Calculated properties

Crystal & Space group & Case & Theory & Remark & Result \\
\hline
Hf$_{2}$ZrFe & Cmcm, No. 63 & - & r2SCAN+SOC & - & magnetic anisotropy energy (MAE) 0.21 meV per magnetic atom \\
NaYNiH$_{6}$ & F$\bar{4}$3m, No. 216 & - & DFT-HSE06 & - & calculated lowest direct bandgap 1.33 eV \\
BaV$_{2}$F$_{12}$ & C2, No. 5 & - & r2SCAN+rVV10 & - & bulk layer spacing d 9.40 Å; shortest interatomic distance between layers 2.81 Å \\
a-InGaZnO4 & - & Ni interstitial, arithmetic mean over sites & DFT-HSE06 & this method missed its lab check; a learned potential made the glass & vertical CTL (+3 → +2) vs. VBM 1.97 eV; E$_{c}$ − E$_{vert}$(+3→+2) 0.72 eV; vertical CTL (+1 → +2) vs. VBM 1.20 eV; E$_{c}$ − E$_{vert}$(+1→+2) 1.51 eV \\
C16H20N2O & C2 & - & r2SCAN+rVV10 & - & electron effective mass m$_{e}$* along the b direction 0.94 m_0; conduction-band effective mass at 3° from the a axis 41 m_0 \\
cubic Sc2O3 & Ia-3 & Mg on Sc's site next to a vacancy of Sc & PBE0 & Mg_Sc–v_Sc(+2) can rearrange into a lower defect; the host may rearrange around Mg_Sc–v_Sc(+2); the host may rearrange around v_Sc(+2); a lower state of v_Sc(+2) may be missing & binding energy ($\mathrm{Mg_{Sc}}^{×}$ + $\mathrm{V_{Sc}}^{••}$ ⇌ ($\mathrm{Mg_{Sc}}$–$\mathrm{V_{Sc}}$)$^{••}$, positive if bound) 0.65 eV \\
RbMnP$_{3}$O$_{9}$ & Pnma, No. 62 & - & r2SCAN+U & - & max. atomic-sphere spin moment m$_{s}$ 4.26 μ_B; average spin splitting within 1 eV below the valence band maximum 0.000 eV; mean spin splitting ⟨ΔE$_{s}$⟩ of the empty bands (lowest 1 eV) 0.005 eV; min E(other magnetic orders) − min E(altermagnetic orders) 0.0 meV per magnetic atom \\
Cr$_{3}$Pd$_{2}$ & - & thin film exposing the (110) face, about 8 Å thick, with V for the outermost Cr & DFT-r2SCAN & - & density of electronic states g(E) within roughly 0.2 eV on either side of the Fermi level 0.900 states/eV per atom \\
ordered Hf$_{0.2}$Zr$_{0.8}$C & R$\bar{3}$m, No. 166 & - & DFT-r2SCAN & - & compression modulus 234 GPa \\
Cu$_{3}$PSe$_{3}$S(010) surface & Cm, No. 8 & top layer half a layer of CuSe, then CuPSeS, from the bulk band edges & DFT-HSE06 & - & surface electron affinity (EA) 4.74 eV \\
Y247 (Ba$_{4}$Y$_{2}$Cu$_{7}$O$_{15}$) & Cmmm, No. 65 & - & DFT-r2SCAN & - & V/N 13.3 Å³/atom \\
Cs$_{4}$Rb$_{2}$OTe$_{2}$ & C2/m, No. 12 & - & DFT-PBEsol & doubtful & directionally averaged hole effective mass (harmonic mean) 2.866 m_0 \\